Simulation summary

formula & symmetry & system & theory & width W of the frontier d bands [eV] & strongest hopping in the frontier d bands [eV] & spread of the frontier d orbitals' levels [eV] \\
\hline
Li2CoCl4 & Fd-3m & - & PBEsol & 0.70 & 0.067 & 0.31 \\
β-KFeSiO$_{4}$ & - & bands: r2scan & r2SCAN & 1.80 & 0.124 & 1.30 \\
orthorhombic LiFeF$_{4}$ & No. 65 & bands: r2scan & r2SCAN & 3.16 & 0.213 & 2.77 \\